How well do first-principles methods describe nickelphosphide (Ni3P)?

Formation energy. Calculations give -0.36 eV/atom with RPA, on the r²SCAN structure, -0.473 eV/atom with r²SCAN+D3, -0.222 eV/atom with vdW-DF2, -0.45 eV/atom with PBE, -0.451 eV/atom with PBE0, -0.491 eV/atom with HSE06, -0.536 eV/atom with AM05, -0.515 eV/atom with PBEsol, -0.438 eV/atom with r²SCAN, -0.352 eV/atom with rVV10, -0.412 eV/atom with BEEF-vdW, with its ensemble's spread, -0.412 eV/atom with BEEF-vdW, -0.537 eV/atom with LDA and -0.298 eV/atom with BLYP. In the lab it is -200.2 kJ/mol, or -0.5187 eV/atom (formation enthalpy, 298 K, relative to white phosphorus), -220 kJ/mol, or -0.57 eV/atom (formation enthalpy) and -50.2 kcal/mol, or -0.544 eV/atom (formation enthalpy, 298 K).

Heat capacity at 300 K. Calculations give 93.2 J/(K mol Ni3P) with r²SCAN. Experiment gives 87.79 J/(mol K) (heat capacity, 298 K).

Band gap. Calculations give 0.00 eV with r²SCAN, 0.00 eV with MS2, 0.00 eV with revPBE, 0.00 eV with PBEsol, 0.00 eV with AM05, 0.00 eV with PBE, 0.00 eV with vdW-DF-cx and 0.00 eV with LDA. Measurements give 0 eV (a metal, no gap).